{"compound": "Sc2Se3", "space_group": "P21/m", "method": "PET-MAD-S 1.6+D3(BJ) (machine-learned potential)", "cell volume V (Z = 2) [Å³]": 240.9, "volume per atom [Å³]": 24.09}
{"compound": "K3Ag3As2", "space_group": "R-3m", "method": "r2SCAN+rVV10", "cell volume V (hexagonal axes, 24 atoms) [Å³]": 644.6}
{"compound": "MgCdSe2", "space_group": "Pmmn", "method": "r²SCAN", "cell volume V [Å³]": 174.6, "number of formula units Z": 2}
{"compound": "C15 TaV2", "space_group": "Fd-3m", "method": "r2SCAN0", "cell volume V [Å³]": 367.9, "number of formula units Z": 8, "volume per atom [Å³]": 15.33}
{"compound": "La3Ni2Pd2Ge4", "space_group": "Immm", "method": "r²SCAN", "cell volume V [Å³]": 447.0, "number of formula units Z": 2}
{"compound": "LiEr3SiS7", "space_group": "P63", "method": "r2SCAN+rVV10", "cell volume V (Z = 2) [Å³]": 461.0, "volume per atom [Å³]": 19.21}
{"compound": "NaLiTl2I4", "space_group": "P2/m", "method": "r2SCAN+rVV10", "cell volume V [Å³]": 284.6, "number of formula units Z": 1, "volume per atom [Å³]": 35.57}
{"compound": "half-Heusler LiMgBi", "method": "r²SCAN", "cell volume V (Z = 4) [Å³]": 312.6}
{"compound": "SmCuCd", "space_group": "P-62m", "method": "r²SCAN", "cell volume V [Å³]": 193.7, "number of formula units Z": 3}
{"compound": "Zr3GaN", "space_group": "Cmcm", "method": "r²SCAN", "cell volume V (20 atoms) [Å³]": 343.2, "volume per atom [Å³]": 17.16}
{"compound": "Sr3La", "space_group": "Pm-3m", "method": "LDA", "cell volume V (Z = 1) [Å³]": 174.6}
{"compound": "PbGe", "space_group": "F-43m", "method": "GGA-PBEsol", "cell volume V [Å³]": 256.2, "number of formula units Z": 4}
{"compound": "SrCa3Ni4C4", "space_group": "I-42m", "method": "GGA-PBEsol", "cell volume V (24 atoms) [Å³]": 381.3}
{"compound": "InGaAs2", "space_group": "Cm", "method": "r²SCAN", "cell volume V (8 atoms) [Å³]": 204.9}
{"compound": "Pb3SnMgTe5", "space_group": "R3m", "method": "MACE-MPA-0 (machine-learned potential)", "cell volume V (hexagonal axes, 30 atoms) [Å³]": 995.3}
{"compound": "Na2(NH2)Br", "space_group": "Cmm2", "method": "HSE06+D3", "cell volume V [Å³]": 174.7, "number of formula units Z": 2}